- LaY<sub>4</sub>P<sub>5</sub> in Immm, #71: r2SCAN C<sub>44</sub> 47.1 GPa, C<sub>55</sub> 83.2 GPa, C<sub>66</sub> 47.6 GPa
- ordered MoTe<sub>0.5</sub>Se<sub>1.5</sub> in P3m1, #156, at 600 K: r²SCAN+rVV10 cutoff frequency for 50% of the phonon heat transport in 100 nm grains 76 cm⁻¹, cutoff frequency for 90% of the phonon heat transport in 100 nm grains 129 cm⁻¹